Calculated properties

We ran SevenNet-l3i5 (machine-learned potential) on Nb and found that its unit cell volume (2 atoms) is 36.62 Å³ and its volume per atom is 18.31 Å³.
We ran MACE-MPA-0+D3(BJ) (machine-learned potential) on SnHfPb$_2$O$_6$ (space group I4mm) and found that its unit-cell volume (20 atoms) is 282.2 Å³.
When half-Heusler MgCuSb (space group F-43m) is calculated with r2SCAN meta-GGA, the unit-cell volume is 236.7 Å³, the number of formula units Z is 4 and the volume per atom is 19.73 Å³.
When V$_3$GaO$_8$ (space group Cm) is calculated with r2SCAN+U, the volume of the unit cell is 273.1 Å³ and the number of formula units Z is 2.
We ran DFT (PBEsol) on Cd$_4$STe$_3$ (space group P3m1) and found that its unit cell volume is 254.4 Å³ and its number of formula units Z is 1.
We ran DFT (PBEsol) on Fe4PtNi (space group P2/m) and found that its unit-cell volume (6 atoms) is 71.17 Å³ and its volume per atom is 11.86 Å³.
We ran r2SCAN meta-GGA on PdLaAs (space group I4$_1$md) and found that its volume of the unit cell is 273.1 Å³, its number of atoms in the cell is 12 and its volume per atom is 22.76 Å³.
When SnHfO$_4$ (space group Pmmm) is calculated with DFT (PBEsol), the unit cell volume is 148.2 Å³, the number of formula units Z is 2 and the volume per atom is 12.35 Å³.
When TaAgO$_3$ (space group R$\bar{3}$c) is calculated with SevenNet-l3i5 (machine-learned potential), the unit cell volume (hexagonal axes, 30 atoms) is 375.0 Å³.
We ran r2SCAN meta-GGA on MoTi$_2$N$_4$ (space group Cmcm) and found that its unit cell volume is 882.8 Å³, its number of formula units Z is 12 and its volume per atom is 10.51 Å³.
When SnCu$_3$ (space group Pm$\bar{3}$m) is calculated with SevenNet-l3i5 (machine-learned potential), the cell volume is 57.83 Å³ and the number of formula units Z is 1.
When CaCu2Si2 (space group Fmmm) is calculated with DFT (PBEsol), the unit cell volume is 315.9 Å³ and the number of atoms in the cell is 20.
When HgBF$_4$ (space group C2/m) is calculated with r2SCAN+rVV10, the unit cell volume (Z = 4) is 327.8 Å³.
When Sc$_2$Cu$_2$Sr$_3$O$_5$S$_2$ (space group I4/mmm) is calculated with r2SCAN+rVV10, the volume of the conventional unit cell is 423.9 Å³ and the number of atoms in the cell is 28.
We ran Stillinger-Weber (force field) on Zn2Cd2SeTe3 (space group R3m) and found that its unit-cell volume (hexagonal axes) is 709.4 Å³, its number of atoms in the cell is 24 and its volume per atom is 29.56 Å³.
We ran DFT-LDA on ordered Cd$_{0.5}$Zn$_{2.5}$As$_2$ (space group P$\bar{4}$2m) and found that its unit cell volume is 203.5 Å³, its number of atoms in the cell is 10 and its volume per atom is 20.35 Å³.